Simulation summary

With PBEsol, we obtain for hexagonal Sr$_2$PtGaGe$_2$ (No. 187) a net moment of 0.00 μB/formula unit. Calculations on orthorhombic W$_2$Te$_3$Se (No. 31) with r²SCAN+rVV10 yield a magnetic moment of 0.00 μB/formula unit. Calculations on orthorhombic MoSnTe$_4$ (No. 36) with HSE06 (remark: another spin order may be lower) yield a total magnetic moment per formula unit of 1.39 μB. Calculations on rhombohedral BiRuFe$_2$O$_6$ (No. 146) with LDA (remark: another spin order may be lower) yield a magnetic moment per formula unit of 0.91 μB. Calculations on trigonal NbW$_3$TiC$_5$ (No. 156) with LDA yield a total magnetic moment per formula unit of 0.00 μB. With r²SCAN, we obtain for tetragonal BaSr$_4$V$_5$O$_{15}$ (No. 123) (remark: another spin order may be lower) a magnetic moment of 5.0 μB/formula unit. With r²SCAN, we obtain for Cr2Al3 (P4132) a net magnetic moment of 0.00 μB/formula unit. With r²SCAN, we obtain for monoclinic AlSbF$_8$ (No. 12) a total spin moment per formula unit of 0.00 μB.